Within r2SCAN with spin-orbit coupling, CaMg3BiSb2Te (R-3m) is found to have a band gap by r2SCAN with spin-orbit coupling of 0.09 eV.